| crystal | symmetry | system | theory | resistivity–mean free path product in the basal plane [10⁻¹⁶ Ω m²] | (ρλ)_c [10⁻¹⁶ Ω m²] |
|---|---|---|---|---|---|
| ω-titanium | - | under 4 GPa pressure | r2SCAN | 15.81 | 17.40 |
| WGeC2 | R3m | constrained to the WSiC2 lattice | r2SCAN | 12.84 | 21.58 |
| white tin (tin) | - | - | r2SCAN | 8.215 | 9.380 |
| LaCu2 | P6/mmm | - | r2SCAN | 9.968 | 15.71 |